Calculated properties

r2SCAN+U gives Bi2Fe2Al2O9 (Pbam) an elastic constant C44 of 63.9 GPa, an elastic constant C55 of 44.1 GPa and an elastic constant C66 of 73.2 GPa.
r2SCAN with HSE06 band edges predicts that the H interstitial (H(i)) in monoclinic ordered Ga0.125Al0.875N (#8) has a (+/-) defect level above the top of the valence band of 3.08 eV and a (+/-) defect level below the bottom of the conduction band of 2.14 eV.
DFT (r2SCAN) gives tetragonal CrFe8 (#139) an average Bader charge of Cr of 0.46 e and an average Bader charge of Fe of -0.06 e.
r2SCAN+rVV10 predicts that trigonal SiO2(10-11) with a rhombohedral GeTe(11-20) overlayer, fit 2 has a shortest interfacial contact distance of 1.80 Å.